Calculated properties

## Ni2InGe (space group P21/m)
r2SCAN results
density: 8.35 g/cm³
energy above competing phases: 48 meV/atom
cohesive energy: 4.10 eV/atom
states at Fermi level: 0.39 per eV per atom

## Pt4 Sb4 Ti1 Zr2 (space group I4̄2m)
r2SCAN results
electrons per atom (filled shells, Sb 5s): 1.6
band centre from the valence band top (filled shells, Sb 5s): -9.83 eV
electrons per atom (filled shells, Sb 5p): 3.6
band centre from the valence band top (filled shells, Sb 5p): -3.33 eV